Computed values

orthorhombic Be1 N2 Ti4 (No. 63); r²SCAN; formation energy from the elements: -1.3 eV atom⁻¹
YOBr on BiClTe; r2SCAN+rVV10; E$_{bind}$: 10.3 meV Å⁻²; d$_{int}$: 3.68 Å; interface dipole energy: -0.0716 eV
r-boron nitride (No. 160); r2SCAN+rVV10 and r2SCAN; maximum longitudinal piezoelectric stress coefficient: 0.37 C/m²; maximum longitudinal piezoelectric coefficient d$_{33}$*: 3.3 pC/N; maximum shear piezoelectric response d$_{shear}$: 3.2 pC/N; absolute hydrostatic piezoelectric constant d$_{h}$: 3.2 pC/N; maximum g$_{33}$ over all directions: 117 mV m/N; max. thickness-mode k²: 1.5 %
monoclinic Bi1 O2 Tl1 (No. 6); rev-vdW-DF2; density: 9.22 g/cc
melt-quenched amorphous tantalum aluminum oxide (Al/(Ta+Al) = 0.25); r2SCAN+rVV10 (remark: a learned potential made the glass); density: 6.74 g/cc
C10H22Cl4N2Pt (P21/c); r2SCAN+rVV10; formation energy from the elements: -0.3 eV atom⁻¹
Sc3Ni4Zn4 (Immm); r²SCAN; plasma frequency: 3.68 eV; root-mean-square Fermi velocity: 3.97 ×10⁵ m/s; resistivity–mean free path product (ρλ): 15.3 ×10⁻¹⁶ Ω m²; lowest plasma frequency ω$_{p}$: 2.95 eV; plasma frequency along the direction where it is highest: 4.75 eV; ρλ product along the best axis: 9.25 ×10⁻¹⁶ Ω m²
orthorhombic Ba1 Ca1 Cu1 Ge3 (No. 69); r²SCAN; average volume per atom: 24 Å3/atom
orthorhombic Ir1 Pb1 (No. 63); SCAN; density of states N(E) averaged over approximately E$_{F}$ ± 0.4 eV: 0.559 states/eV per atom
tetragonal Ca1 Se5 Zn4 (No. 119); r²SCAN; wavenumber of the lowest-lying optical phonon at the Brillouin zone centre (negative if imaginary): 25.19 1/cm; average electronic part of the relative permittivity: 5.823; long-wavelength refractive index n$_{∞}$ averaged over polarisation directions: 2.413
15R-silicon carbide; r²SCAN; frequency-pressure slope of the highest phonon mode: 4.4 cm-1/GPa; Grüneisen constant of the highest-frequency vibration: 1.07; lowest mode Grüneisen parameter γ$_{i}$, excluding modes below 50 cm-1: -0.02; elastic bulk modulus: 228 GPa; vs observed: bulk modulus = 224 GPa (15R, XRD)
tetragonal Cu2 Ge1 Mn1 Se4 (No. 121); r²SCAN; in-plane (ab) hole effective mass: 1.1 m_0; effective hole mass along the crystallographic c axis: 1.1 m_0
trigonal In3 Pt2 (No. 164); GGA-PBEsol; bulk resistivity at room temperature: 10 μΩ-cm
monoclinic Al1 Cl6 I1 (No. 4), interstitial Cl, in equilibrium with the host's decomposition products; r2SCAN+rVV10 with HSE06 band edges (remark: From another starting structure this defect rearranged the whole cell, so a lower form exists, its energies are upper limits, and its levels may be wrong); E$_{form}$ (E$_{F}$ at midgap): 1.01 eV
rhombohedral Ga2 H6 Sr1 (No. 160); rVV10; wavenumber of the lowest-lying optical phonon at the Brillouin zone centre (negative if imaginary): -457.5 1/cm
Ba2GaNbO6 (Fm-3m); HSE; formation energy from the elements: -2.8 eV atom⁻¹